Computed values

Y2Pt2Zn (space group Immm); DFT-r2SCAN; shear modulus G: 40.5 GPa; Young's modulus of elasticity: 109 GPa; negative ratio of transverse to axial strain: 0.35; crystallographic density D_x: 10.2 g/cm³; bulk modulus: 118 GPa; universal anisotropy: 0.72
K3NaRe2O9 (space group P63/mmc); DFT-r2SCAN; crystallographic density D_x: 4.89 g/cm³
Fe2Se3O9 (space group P63/m), T = 300 K; r2SCAN+U; lattice thermal conductivity along the a axis within a single 100 nm grain: 1.2 W/mK; lattice thermal conductivity along the b axis within a single 100 nm grain: 1.2 W/mK; intragranular κ_lat along the c axis (grain size 100 nm): 4.3 W/mK
Zr3NbSe8 (space group R-3m); r2SCAN+rVV10; Zr 4d electron count per atom (filled states): 2.7; Nb 4d electron count per atom (filled states): 3.9; Se 4p electron count per atom (filled states): 4.5; Se 4p-band center vs. E_F (occupied states): -3.10 eV
V2CaO6 (space group P-31m); DFT-r2SCAN; volume: 11.7 Å³ per atom
As4Te3 (space group R-3m); r2SCAN+rVV10 (remark: metallic, and in good metals electrons carry most of the heat); longitudinal speed of sound: 3.36 km/s; sound velocity v_T (shear mode): 1.90 km/s; v_m: 2.11 km/s; T_Debye: 212 K; κ_ph,min: 0.45 W/mK
AuAl2 (111)/1L Sb2Te3; r2SCAN+rVV10; unrelaxed W_sep: 0.803 J/m²; height of the monolayer above the substrate surface: 2.72 Å; work function Φ of the contact: 4.44 eV
rock-salt SrSe (space group Fm-3m); r2SCAN with spin–orbit coupling; r2SCAN band gap with spin-orbit coupling: 2.51 eV [experimental value: band gap 3.81 eV (NaCl type, single crystal, 2 K, indirect, X conduction band to Gamma valence band)]
SnAl2Pd8 (space group C2/m); DFT-r2SCAN; computed E_g (with SOC): 0.00 eV
C4H3NO4S4 (space group P21/c); r2SCAN+rVV10 shifted to the HSE06 gap; computed absorption edge offset above E_g: 0.23 eV; direct optical absorption onset E_onset at 10 μm⁻¹: 2.24 eV; linear absorption coefficient (direct transitions, 589 nm): 0.00 per μm; limiting efficiency of a 0.5-micrometre-thick solar cell based on the direct absorption spectrum: 15.5 %
FeB2F8 (100) (space group C2/m), terminated by a half-occupied layer of F over B, a half-occupied layer of F and 2 F, from the bulk band edges; DFT-HSE06; surface ionization potential (IP): 8.92 eV
chenite (Pb4CuS2O14H6); DFT-r2SCAN; E_hull: 0.0 meV per atom; E_coh: 4.09 eV/atom; crystallographic density D_x: 5.96 g/cm³; ΔE_f with SOC: -1.265 eV/atom [experimental value: density 5.98 g/cm³ (chenite, single crystal, measured specific gravity)]
InSbS (space group C2/m), substitutional F on the S site; r2SCAN+rVV10 with HSE06 band edges (remark: further charges may be stable); (+/-) CTL above the VBM: 0.88 eV; (+/-) CTL below the CBM: 0.52 eV
Sc2AgIn (space group Fm-3m); BEEF-vdW; wavenumber of the lowest-lying optical phonon at the Brillouin zone centre (negative if imaginary): 76.94 cm-1
monolayer HfSe2 on Ir(110); r2SCAN+rVV10 (remark: the sheet didn't stay whole); unrelaxed W_sep: 2.011 J/m²; height of the monolayer above the substrate surface: 2.148 Å; work function Φ of the contact: 4.844 eV
CuBa2TeO6 (space group I4/mmm); DFT-r2SCAN; E(VB) − E(VB−1) in the spin channel of the valence-band maximum: 0.04 eV